At the rVV10 level, In4Se3S (space group R3m) (at 1 GPa) shows a lowest optical phonon at the zone centre (negative if imaginary) of 23.55 cm⁻¹.
According to PET-OMat-S (machine-learned potential), Mg2Cd2SSe2Te (space group Amm2) has a lowest optical phonon at the zone centre (negative if imaginary) of 33.78 cm⁻¹.
According to rVV10, Xe (space group P63/mmc) (at 3 GPa) has a lowest optical phonon at the zone centre (negative if imaginary) of 40.68 cm⁻¹.
At the HSE06 level, CoPdAgIn (space group Pmmm) (on the lattice of PtPdAgIn) shows a lowest optical phonon at the zone centre (negative if imaginary) of 73.07 cm⁻¹.
According to PBEsol, Ta4Ge3Sn (space group Pm) has a lowest optical phonon at the zone centre (negative if imaginary) of -79.11 cm⁻¹.
According to PET-MAD-S 1.6 (machine-learned potential), RbSnSb (space group R3m) has a lowest optical phonon at the zone centre (negative if imaginary) of 68.70 cm⁻¹, a mean lattice thermal conductivity at 300 K of 3.149 W/(m K), a lattice thermal conductivity across the c axis at 300 K of 3.620 W/(m K), a lattice thermal conductivity along the c axis at 300 K of 2.208 W/(m K) and a mean lattice thermal conductivity at 300 K with a single isotope of each element of 3.205 W/(m K).
According to EAM (force field), Pd5Ag4 (space group I4/mmm) has a lowest optical phonon at the zone centre (negative if imaginary) of 89.94 cm⁻¹.
According to PBEsol, PbSn4O9 (space group C2) has a lowest optical phonon at the zone centre (negative if imaginary) of 25.04 cm⁻¹, a mean electronic relative permittivity of 4.466 and a long-wavelength refractive index (mean over directions) of 2.113.
According to r²SCAN, BaAgSi2P3 (space group P21/m) (lattice fixed to that of BaCuSi2P3) has a lowest optical phonon at the zone centre (negative if imaginary) of 42.77 cm⁻¹, a mean electronic relative permittivity of 9.513 and a long-wavelength refractive index (mean over directions) of 3.084.
At the r²SCAN level, BeCd3S4 (space group P-43m) (biaxially strained by -0.5% in the (001) plane) shows a lowest optical phonon at the zone centre (negative if imaginary) of 55.99 cm⁻¹, a mean electronic relative permittivity of 5.428, a long-wavelength refractive index (mean over directions) of 2.330 and a birefringence (extraordinary less ordinary index) of 0.007.
According to r²SCAN, Rb3AuI2 (space group Immm) has a lowest optical phonon at the zone centre (negative if imaginary) of 31.30 cm⁻¹.
At the PBEsol level, Pb4Cd2Se5Te (space group P-3m1) (+1.5% biaxial strain in (0001), no Poisson relaxation) shows a lowest optical phonon at the zone centre (negative if imaginary) of 24.23 cm⁻¹.